DFT results

Task: estimate the r²SCAN with HSE06's shift result for Ga-Ge-O glass (cation ratio Ga:Ge = 91:9) (remark: a learned potential made the glass).
Answer: refractive index n at λ = 633 nm 1.895

Task: estimate the r²SCAN with HSE06's shift result for ITZO glass (In:Zn:Sn = 62:20:18) (remark: a learned potential made the glass).
Answer: refractive index n at λ = 633 nm 2.140